Simulation summary

rutile TiO2 in P42/mnm, interstitial Si by r2SCAN with HSE06 band edges (remark: further charges may be stable) => number of singly occupied orbitals in the +4 charge state 0.00, number of singly occupied orbitals in the +3 charge state 1
Si$_{2}$(CN$_{2}$)N$_{2}$ in Aea2, Ti replacing C by r2SCAN with HSE06 band edges => number of singly occupied orbitals in the +2 charge state 0.00, number of singly occupied orbitals in the +1 charge state 1, number of singly occupied orbitals in the 0 charge state 0.00, number of singly occupied orbitals in the -1 charge state 1, number of singly occupied orbitals in the -2 charge state 0.00, number of singly occupied orbitals in the -3 charge state 1
tetragonal perovskite PTO, Ti vacancy by r2SCAN with HSE06 band edges => number of singly occupied orbitals in the +1 charge state 1, number of singly occupied orbitals in the 0 charge state 2, number of singly occupied orbitals in the -1 charge state 1, number of singly occupied orbitals in the -2 charge state 0.00, number of singly occupied orbitals in the -4 charge state 0.00